Calculated properties

Compound, Space group, Method, Heat capacity at constant pressure at 300 K by a learned potential [J/(mol K)]
Dy2Hg2Sn, P4/mbm, "a learned potential, quasi-harmonic to first order, at constant pressure, on a structure that the potential relaxed and DFT didn't", 126.5